{"formula": "Ti3Sb/AlN(0001) contact", "xc": "r2SCAN", "interface energy per unit area [J m⁻²]": 1.73}
{"formula": "TaPd2/4H-SiC(0001) contact", "xc": "r2SCAN", "interface energy per unit area [J m⁻²]": 1.60}
{"formula": "Be on AlN(0001)", "xc": "r2SCAN", "interface energy per unit area [J m⁻²]": 1.80}
{"formula": "PtSn4 on β-Ga2O3(100)", "xc": "r2SCAN", "interface energy per unit area [J m⁻²]": 1.22}
{"formula": "Pd2Si/CdS(0001) contact", "xc": "r2SCAN", "interface energy per unit area [J m⁻²]": 1.02}
{"formula": "TiAl2/3C-SiC(110) contact", "xc": "r2SCAN", "interface energy per unit area [J m⁻²]": 2.46}
{"formula": "ScRh/GaAs(110) contact", "xc": "r2SCAN", "interface energy per unit area [J m⁻²]": 0.45}
{"formula": "RuB2/CdSe(0001) contact", "xc": "r2SCAN", "interface energy per unit area [J m⁻²]": 1.45}
{"formula": "Sm/ZnTe(110) contact", "xc": "r2SCAN", "interface energy per unit area [J m⁻²]": -1.90}
{"formula": "YAs/InAs(100) contact", "xc": "r2SCAN", "interface energy per unit area [J m⁻²]": 0.926}
{"formula": "α-FeSi2/N-terminated diamond(100) contact", "xc": "r2SCAN", "interface energy per unit area [J m⁻²]": 2.38}
{"formula": "Yb on InGaAs2(110)", "xc": "r2SCAN", "interface energy per unit area [J m⁻²]": -2.96}
{"formula": "Cu on CdSe(000-1)", "xc": "r2SCAN", "interface energy per unit area [J m⁻²]": 0.97}
{"formula": "Ag/InGaAs2(110) contact", "xc": "r2SCAN", "interface energy per unit area [J m⁻²]": 0.744}
{"formula": "Au2Ga/ZnTe(001) contact", "xc": "r2SCAN", "interface energy per unit area [J m⁻²]": 0.43}
{"formula": "Ru2P/GaSb(110) contact", "xc": "r2SCAN", "interface energy per unit area [J m⁻²]": 0.78}
{"formula": "Mo3Si/Si(100) contact, with Se segregation", "xc": "r2SCAN", "interface energy per unit area [J m⁻²]": 1.33}
{"formula": "MoP/diamond(100) contact", "xc": "r2SCAN", "interface energy per unit area [J m⁻²]": 4.87}
{"formula": "PtCoO2/ZnO(0001) contact", "xc": "r2SCAN", "interface energy per unit area [J m⁻²]": -0.23}
{"formula": "VSi2/Si(100) contact, with Ti segregation", "xc": "r2SCAN", "interface energy per unit area [J m⁻²]": 1.31}
{"formula": "TiCu/N-terminated diamond(100) contact", "xc": "r2SCAN", "interface energy per unit area [J m⁻²]": 1.64}
{"formula": "Ru2Si/AlN(0001) contact", "xc": "r2SCAN", "interface energy per unit area [J m⁻²]": 2.39}
{"formula": "Rh2Si/Si(100) contact, with B segregation", "xc": "r2SCAN", "interface energy per unit area [J m⁻²]": 0.50}
{"formula": "Gd/CdSe(000-1) contact", "xc": "r2SCAN", "interface energy per unit area [J m⁻²]": -3.25}